DFT results

Calculations on AsBi2Ga4Sb (space group P3m1, No. 156) with r2SCAN meta-GGA yield a volume of the unit cell of 230.8 Å³ and a number of formula units Z of 1.
With MACE-MPA-0 (machine-learned potential), we obtain for strontium zirconate (SrZrO3) (space group Cmcm, No. 63) a cell volume V (40 atoms) of 576.2 Å³.
Calculations on WMo4Ge10 (space group Fmmm) with r2SCAN meta-GGA yield a cell volume V (60 atoms) of 902.6 Å³.
With r2SCAN meta-GGA, we obtain for hexagonal Mn5Si3 (space group P63/mcm, No. 193) a volume of the conventional unit cell (Z = 2) of 202.2 Å³.
Calculations on BiLi2NbO6 (space group P4/m, No. 83) with DFT (PBEsol) yield a unit cell volume of 120.2 Å³, a number of formula units Z of 1 and a volume per atom of 12.02 Å³.
Calculations on ScGe (space group Cmcm) with r²SCAN-L yield a conventional cell volume of 152.1 Å³ and a number of atoms in the cell of 8.
With r2SCAN meta-GGA, we obtain for CIn2Ti (space group P4/nmm, No. 129) a unit cell volume (Z = 20) of 1446 Å³.
Calculations on cesium strontium chloride (CsSrCl3) (space group Imma, No. 74) with r²SCAN+rVV10 yield a cell volume of 696.0 Å³, a number of formula units Z of 4 and a volume per atom of 34.80 Å³.
Calculations on germanium monoxide (GeO) (space group Fm-3m, No. 225) with DFT (PBEsol) yield a volume of the unit cell (Z = 4) of 103.7 Å³.
With r2SCAN meta-GGA, we obtain for Br4Cs3Fr2H (space group Cm, No. 8) a unit cell volume (Z = 2) of 949.4 Å³ and a volume per atom of 47.47 Å³.
With r2SCAN meta-GGA, we obtain for Na2Hg2IrO6 (space group C2/m) a unit cell volume (Z = 2) of 336.2 Å³.
Calculations on PSnSr (space group P4/nmm, No. 129) with DFT (PBEsol) yield a unit cell volume (6 atoms) of 166.2 Å³ and a volume per atom of 27.70 Å³.
Calculations on ordered In0.75Al0.25As0.5P0.5 (space group Cmm2, No. 35) with HISS+SOC yield a cell volume V of 401.4 Å³ and a number of atoms in the cell of 16.
With DFT (PBEsol), we obtain for AlGaNP (space group R3m, No. 160) a unit cell volume (hexagonal axes) of 181.9 Å³, a number of atoms in the cell of 12 and a volume per atom of 15.16 Å³.
Calculations on GeHf3O8 (space group Pmm2, No. 25) with PET-OMAD-S+D3(BJ) (machine-learned potential) yield a volume of the conventional unit cell (12 atoms) of 127.0 Å³.
Calculations on breithauptite (NiSb) (space group P63/mmc) with DFT (PBEsol) yield a volume of the unit cell of 67.36 Å³ and a number of formula units Z of 2.
With DFT (PBE), we obtain for Ga2PdTm (space group Cmcm, No. 63) a unit cell volume (Z = 4) of 292.8 Å³.
With DFT (PBEsol), we obtain for Zr4Co3NiSi4 (space group Pm) a unit-cell volume of 173.3 Å³ and a number of atoms in the cell of 12.
With r²SCAN+rVV10, we obtain for La2RhSn4 (space group Amm2, No. 38) a unit cell volume of 373.1 Å³ and a number of atoms in the cell of 14.
Calculations on lead cyanamide (PbCN2) (space group R-3m, No. 166) with optB86b-vdW yield a volume of the conventional unit cell (hexagonal axes) of 207.5 Å³ and a number of atoms in the cell of 12.
Calculations on Cu3InY4 (space group Im-3m, No. 229) with r2SCAN meta-GGA yield a volume of the unit cell of 361.3 Å³ and a number of atoms in the cell of 16.
With DFT (PBEsol), we obtain for Fe8Nb3Zn (space group P3m1, No. 156) (remark: not the ground state) a unit-cell volume of 146.0 Å³ and a number of formula units Z of 1.
With PET-OMat-S (machine-learned potential), we obtain for parkerite-type Bi2Pd3Se2 a cell volume V (28 atoms) of 628.6 Å³ and a volume per atom of 22.45 Å³.
Calculations on anticotunnite cesium selenide with r²SCAN+rVV10 yield a unit cell volume (12 atoms) of 512.9 Å³.